| Compound | Space group | Theory | Result |
|---|---|---|---|
| Hf3Ti5In2 | C2 | PBEsol | volume of the conventional unit cell 381.1 Å³; number of formula units Z 2; volume per atom 19.05 Å³ |
| ordered Zr$_{0.5}$Ti$_{0.5}$S$_2$ | P-4m2 | PBEsol | cell volume 112.8 Å³; number of atoms in the cell 6 |
| Ba$_5$Bi$_2$O$_2$ | C2/m | HSE06 | conventional cell volume (Z = 2) 630.5 Å³ |
| BaIr$_2$In$_5$ | Immm | r2SCAN | cell volume V (Z = 2) 390.1 Å³ |